DFT results

Mg17Zn11Si (Cm) was studied in r2SCAN meta-GGA, where its E_hull equals 57 meV per atom, its cohesive energy equals 1.78 eV per atom, its density of states at the Fermi level equals 0.34 per eV per atom, its γ_band equals 23.5 mJ/(mol K²) and its density equals 3.66 g/cm^3.